First-principles data

Q: What does PBE+D3(BJ) give for a 2D form of Hf₂TiS₆ (No. 12) (2L)?
A: The hole effective mass (harmonic mean over directions) is 0.222 m0.

Q: What does r2SCAN meta-GGA give for perovskite potassium zinc trifluoride (No. 221) (remark: doubtful)?
A: The hole effective mass (harmonic mean over directions) is 1.173 m0.

Q: What does WC give for HfSi4C5 (R3m)?
A: The hole effective mass (harmonic mean over directions) is 0.725 m0.

Task: estimate the r2SCAN meta-GGA result for CaZn2P2 (P-3m1) (-3% uniaxial strain along [0001]).
Answer: hole effective mass (harmonic mean over directions) 0.271 m0, elastic strain energy 6.478 meV/atom and σ (uniaxial, tension positive) -3.792 GPa

Q: What does DFT (PBEsol) give for B₄SbP₃ (No. 215)?
A: The hole effective mass (harmonic mean over directions) is 0.298 m0, the max. Γ phonon freq. (computed cell) is 787.8 cm-1 and the mixing enthalpy with respect to F4̄3m BP and F4̄3m BSb is 115.0 meV/atom.

Q: What does GFN1-xTB (tight binding) give for wurtzite boron monophosphide (under biaxial strain of +0.8% in the (112̄0) plane)?
A: The hole effective mass (harmonic mean over directions) is 0.291 m0, the elastic strain energy is 1.943 meV/atom and the mean in-plane normal stress in the tension-positive convention is 3.211 GPa.

Q: What does GFN1-xTB (tight binding) give for cubic boron monoarsenide (under 3 GPa)?
A: The hole effective mass (harmonic mean over directions) is 0.203 m0.

Task: estimate the DFT (PBE) result for lanthanum oxytelluride (No. 139) ((001) plane strained biaxially by +4.5%, remaining dimensions unchanged).
Answer: hole effective mass (harmonic mean over directions) 0.568 m0

Task: estimate the PW91 result for InAl3O6 (Cm) (+1% biaxial strain in the (001) plane, other dimensions held).
Answer: hole effective mass (harmonic mean over directions) 3.402 m0

Q: What does rSCAN give for β-trilithium nitride?
A: The hole effective mass (harmonic mean over directions) is 1.168 m0.

Task: estimate the GLLB-SC result for AgNCO (No. 160) (cell parameters taken from NaNCO).
Answer: hole effective mass (harmonic mean over directions) 1.147 m0

Task: estimate the PBEsol+SOC result for GaAlN2 (R3m) (at 4.5 GPa).
Answer: hole effective mass (harmonic mean over directions) 0.517 m0

Task: estimate the PBEsol+D3(BJ) result for zinc silicon nitride (No. 160) (under biaxial strain of -0.75% in the (0001) plane).
Answer: hole effective mass (harmonic mean over directions) 0.596 m0

Q: What does DFT-LDA give for vacancy-ordered double perovskite cesium chlorostannate (under 3 GPa) (remark: doubtful)?
A: The hole effective mass (harmonic mean over directions) is 1.156 m0.

As measured, ZnS (F-43m) has a hole mass of 0.59 m_e (zincblende, 300 K), a shear modulus of 31.5 GPa (sphalerite, 298 K, isotropic average), a Young's modulus of 75 GPa (zincblende), a C11 of 107.9 GPa (cubic, single crystal, 298 K) and a C12 of 62.7 GPa (zinc blende).
Q: What does DFT (PBEsol) give for zinc-blende ZnS (F-43m)?
A: The hole effective mass (harmonic mean over directions) is 0.354 m0, the modulus of rigidity (Hill average) is 34.54 GPa, the Hill Young's modulus EH is 90.58 GPa, the elastic stiffness coefficient c11 is 107.8 GPa and the elastic stiffness coefficient c12 is 66.04 GPa.

Q: What does GFN1-xTB (tight binding) give for B₃N₂As (No. 119) (remark: doubtful)?
A: The hole effective mass (harmonic mean over directions) is 0.367 m0.

Task: estimate the DFT (PBEsol) result for calcium difluoride (No. 225) (under biaxial strain of -0.5% in the (001) plane) (remark: doubtful).
Answer: hole effective mass (harmonic mean over directions) 1.880 m0

Task: estimate the GLLB-SC result for iron pyrite (ferrous disulfide) (remark: doubtful).
Answer: hole effective mass (harmonic mean over directions) 1.973 m0

Task: estimate the DFT (PBE) result for Al₄P₃As (No. 160) (+6.75% [11̄00]/[0001] shear strain).
Answer: hole effective mass (harmonic mean over directions) 0.328 m0, elastic strain energy 12.76 meV/atom and τ_shear 2.863 GPa

Q: What does r2SCAN meta-GGA give for T2-MgAl₂C₂ (under 4 GPa)?
A: The hole effective mass (harmonic mean over directions) is 0.604 m0.

Q: What does DFT (PBE) give for Al₂Ga₂P₃As (No. 6)?
A: The hole effective mass (harmonic mean over directions) is 0.285 m0.

Task: estimate the PBE+D3(BJ) result for GaBP₂ (No. 160).
Answer: hole effective mass (harmonic mean over directions) 0.265 m0, modulus of rigidity (Hill average) 81.04 GPa, Hill Young's modulus EH 194.7 GPa, elastic stiffness coefficient c11 208.9 GPa and elastic stiffness coefficient c12 46.73 GPa

Q: What does DFT (PBEsol) give for KLaO₂ (No. 166) (remark: doubtful)?
A: The hole effective mass (harmonic mean over directions) is 1.469 m0.

Q: What does DFT-LDA give for InGaSe2 (P-3m1) (remark: doubtful: the gap is so narrow that the bands may be inverted)?
A: The hole effective mass (harmonic mean over directions) is 0.079 m0.

Q: What does MS2 give for In4P3Sb (P-43m)?
A: The hole effective mass (harmonic mean over directions) is 0.091 m0.

When ZnTe (F-43m) is measured, the hole mass is 0.65 m_e (298 K).
Q: What does DFT (PBE) give for zinc telluride?
A: The hole effective mass (harmonic mean over directions) is 0.194 m0.

Q: What does DFT (PBE) give for YFO (No. 148)?
A: The hole effective mass (harmonic mean over directions) is 0.708 m0 and the largest on-site spin moment is 3.595 Bohr magnetons.

Task: estimate the PBE+D3(BJ) result for Sn3S2Se4 (C2/m).
Answer: hole effective mass (harmonic mean over directions) 0.673 m0

Q: What does DFT (PBEsol) give for YScInN₃ (No. 12) (under 8 GPa)?
A: The hole effective mass (harmonic mean over directions) is 0.551 m0.

When unstrained CdTe (F-43m) is measured, the shear modulus is 14.2 GPa. When unstrained CdTe (zincblende, F-43m) is measured, the hole mass is 0.66 m_e and the Young's modulus is 37 GPa.
Q: What does DFT (PBEsol) give for zinc-blende CdTe (F-43m) (+1.2% biaxial strain in the (001) plane)?
A: The hole effective mass (harmonic mean over directions) is 0.125 m0, the modulus of rigidity (Hill average) is 14.15 GPa, the Hill Young's modulus EH is 37.98 GPa, the elastic strain energy is 1.178 meV/atom and the mean in-plane normal stress in the tension-positive convention is 0.473 GPa.

Q: What does DFT (PBE) give for frankdicksonite (barium difluoride) (uniaxial [110] strain of -1.5%) (remark: doubtful)?
A: The hole effective mass (harmonic mean over directions) is 3.810 m0.

Q: What does r2SCAN meta-GGA give for vacancy-ordered double perovskite rubidium hexachlorostannate(IV) (No. 225) (remark: doubtful)?
A: The hole effective mass (harmonic mean over directions) is 1.562 m0.